LAK gives MoAs (I41md) a cell volume V of 133.2 Å³ and a number of atoms in the cell of 8.